Simulation summary

According to PBE+D3, rutile IrO2 has a unit cell volume of 64.32 Å³ and a number of atoms in the cell of 6. At the EAM (force field) level, trigonal PtCuAl3 (P-3m1, no. 164) (remark: doubtful: it relaxed to a cell whose proportions differ from the given one's by over 8%) shows a unit cell volume of 158.6 Å³ and a number of formula units Z of 2. At the PBEsol level, orthorhombic MgCd2S3 (Immm, no. 71) shows a unit cell volume of 228.6 Å³ and a number of formula units Z of 2. According to r2SCAN+U, layered LiCoO2 has a unit cell volume (hexagonal axes, 12 atoms) of 95.52 Å³. At the r²SCAN level, tetragonal Ca7B2 (P4/mmm, no. 123) shows a unit cell volume (Z = 6) of 1870 Å³. According to r²SCAN, Mn2WGa (Fm-3m) has a unit cell volume of 226.7 Å³, a number of atoms in the cell of 16 and a volume per atom of 14.17 Å³. According to PBE, monoclinic Na2MgSiO4 (Pc, no. 7) has a unit cell volume of 209.8 Å³ and a number of atoms in the cell of 16. According to PBEsol, rhombohedral MnNi3TeSe3 (R3m, no. 160) has a unit cell volume (hexagonal axes) of 458.0 Å³, a number of atoms in the cell of 24 and a volume per atom of 19.08 Å³. At the r²SCAN level, cubic Co4Ti3Al (Im-3m, no. 229) shows a unit cell volume (16 atoms) of 205.3 Å³ and a volume per atom of 12.83 Å³. At the SevenNet-0 (machine-learned potential) level, tetragonal BaAl2ZrO6 (I-42m, no. 121) shows a unit cell volume of 221.2 Å³ and a number of formula units Z of 2. At the HSE06 level, orthorhombic ZnSn2O3 (Cmc21, no. 36) shows a unit cell volume (Z = 4) of 429.8 Å³ and a volume per atom of 17.91 Å³. According to r²SCAN, cubic PtZn (Pm-3m, no. 221) has a unit cell volume of 28.26 Å³ and a number of atoms in the cell of 2. At the MACE-MPA-0 (machine-learned potential) level, orthorhombic V2O5 (Pmm2, no. 25) shows a unit cell volume of 157.1 Å³, a number of atoms in the cell of 14 and a volume per atom of 11.22 Å³. At the EAM (force field) level, fcc Co shows a unit cell volume of 44.70 Å³, a number of atoms in the cell of 4 and a volume per atom of 11.18 Å³. At the r²SCAN level, triclinic Ca4Sn6AlZn (P1, no. 1) shows a unit cell volume (12 atoms) of 317.7 Å³. At the r²SCAN level, orthorhombic SrPdIn4 (Cmcm, no. 63) shows a unit cell volume of 592.3 Å³ and a number of formula units Z of 4.